Calculated properties

formula & symmetry & theory & formation energy from the elements [eV per atom] \\
\hline
Ce$_2$Th$_2$Te$_7$ & Cm & r2SCAN+rVV10 & -1.55 \\